{"formula": "Tm4IrHg3", "sg": "Cmmm", "xc": "r2SCAN", "unit cell volume (16 atoms) [Å³]": 364.2}
{"formula": "tin(II) hydrogen phosphate", "sg": "P21/c", "xc": "r2SCAN+rVV10", "unit cell volume [Å³]": 351.4, "number of formula units Z": 4}